DFT results

When hexagonal KTaSeS (space group P6₃mc) is calculated with r²SCAN+rVV10, the density is 6.57 g/cm³, the energy above competing phases is 66 meV/atom and the cohesive energy is 4.98 eV/atom. When non-crystalline 53.8In₂O₃·38.5GeO₂·7.7SnO₂ is calculated with r²SCAN+rVV10 (remark: a learned potential made the glass), the density is 6.283 g/cm³, the Young's modulus is 101.564 GPa, the mean coordination of the cations is 5.386, the mean bond length is 2.077 Å and the formation energy is -1.784 eV/atom. When trigonal intermetallic BaMg₃Cd₂Bi₄ (space group P-3m1) is calculated with r²SCAN, the density is 6.77 g/cm³, the energy above competing phases is 14 meV/atom and the cohesive energy is 2.28 eV/atom. When a-Fe₅₆Zr₁₉B₂₅ is calculated with r²SCAN (remark: a learned potential made the glass), the density is 6.986 g/cm³ and the formation energy is -0.092 eV/atom. When amorphous Fe61B29Ti10 is calculated with r²SCAN (remark: a learned potential made the glass), the density is 6.74 g/cm³. We ran r²SCAN on monoclinic barium tin sulfide (BaSn₂S₃) (space group C2/c) and found that its density is 4.043 g/cm³, its mean distance to the nearest neighbour is 2.654 Å, its lattice constant a is 6.255 Å, its lattice constant b is 13.35 Å, its lattice constant c is 9.335 Å and its β of the conventional cell is 97.10 °. Measurements on BaSn2S3 (β, orthorhombic) find a density of 5.055 g/cm³ (powder, calculated from X-ray cell). We ran r²SCAN+rVV10 on Ac2CoSi (space group P-3m1) and found that its density is 7.63 g/cm³, its energy above competing phases is 70 meV/atom, its cohesive energy is 4.71 eV/atom and its states at Fermi level is 0.66 per eV per atom. We ran r²SCAN on cubic intermetallic MgCd (space group Pm-3m) and found that its density is 5.45 g/cm³, its cohesive energy is 1.48 eV/atom and its states at Fermi level is 0.313 per eV per atom. When tetragonal Tl₂SbBi (space group I-42d) is calculated with r²SCAN, the density is 7.811 g/cm³, the mean distance to the nearest neighbour is 2.927 Å, the lattice constant a is 6.807 Å, the lattice constant c is 13.57 Å and the mean distance from the Tl site to its 4 nearest neighbours is 2.945 Å. We ran r²SCAN+rVV10 on tetragonal tin niobium fluoride (SnNbF₆) (space group P4₂/nmc) and found that its density is 4.92 g/cm³, its energy above competing phases is 1 meV/atom and its cohesive energy is 4.94 eV/atom. When rhombohedral Ge₃Si₄ (space group R-3m) is calculated with r²SCAN, the density is 3.704 g/cm³, the mean distance to the nearest neighbour is 2.380 Å, the lattice constant a is 3.912 Å, the lattice constant c is 67.03 Å and the mean distance from the Ge site to its 4 nearest neighbours is 2.403 Å. When tetragonal intermetallic Ni₂Pd₃Au (space group P4/mmm) is calculated with r²SCAN, the density is 12.5 g/cm³. When non-crystalline 50.4Ta₂O₅·49.6BaO is calculated with r²SCAN+rVV10 (remark: a learned potential made the glass), the density is 6.883 g/cm³, the Young's modulus is 62.046 GPa, the mean coordination of the cations is 6.310, the mean bond length is 2.306 Å and the formation energy is -3.183 eV/atom. When hexagonal Ta₂CS (space group P6₃/mmc) is calculated with r²SCAN, the density is 12.34 g/cm³, the energy above competing phases is 127 meV/atom, the cohesive energy is 7.43 eV/atom and the states at Fermi level is 0.40 per eV per atom. We ran r²SCAN on triclinic hafnium titanium oxide (Hf₃TiO₈) (space group P-1) and found that its density is 8.82 g/cm³, its energy above competing phases is 29 meV/atom and its cohesive energy is 7.53 eV/atom. We ran r²SCAN on monoclinic barium calcium platinum arsenide (BaCaPtAs₂) (space group C2/m) and found that its density is 6.69 g/cm³, its energy above competing phases is 53 meV/atom, its cohesive energy is 4.27 eV/atom and its states at Fermi level is 0.27 per eV per atom. We ran r²SCAN on monoclinic Gd₃AsO₃ (space group C2/m) and found that its density is 7.73 g/cm³, its energy above competing phases is 55 meV/atom and its cohesive energy is 6.45 eV/atom. We ran r²SCAN on orthorhombic intermetallic Mn₅Fe₃ (space group Cmmm) and found that its density is 7.25 g/cm³, its energy above competing phases is 71 meV/atom, its cohesive energy is 3.70 eV/atom and its states at Fermi level is 0.54 per eV per atom. When orthorhombic intermetallic Cs₃Ag (space group Cmcm) (nonmagnetic calculation) is calculated with r²SCAN, the density is 2.45 g/cm³, the cohesive energy is 1.19 eV/atom and the states at Fermi level is 0.646 per eV per atom. We ran r²SCAN+rVV10 on tetragonal calcium magnesium telluride (CaMg₃Te₄) (space group P4/mmm) and found that its density is 4.69 g/cm³, its energy above competing phases is 55 meV/atom and its cohesive energy is 3.41 eV/atom. We ran rev-vdW-DF2 on Tl2SrTe2 (space group R-3m) and found that its density is 6.80 g/cm³ and its energy above competing phases is 26 meV/atom. When a-W₆₈Y₂₀Al₁₂ is calculated with r²SCAN (remark: a learned potential made the glass; the alloy has partly unmixed), the density is 12.6 g/cm³. We ran r²SCANh on tetragonal strontium lanthanum aluminum oxide (SrLa₃Al₄O₁₂) (space group P4/mmm) and found that its density is 6.17 g/cm³ and its energy above competing phases is 42 meV/atom. We ran r²SCAN on trigonal PtTe₂ (platinum ditelluride) (space group P-3m1) and found that its density is 9.56 g/cm³, its energy above competing phases is -79 meV/atom, its cohesive energy is 3.84 eV/atom and its states at Fermi level is 0.38 per eV per atom. Measurements on PtTe2 (P-3m1) find a density of 10.16 g/cm³ (moncheite).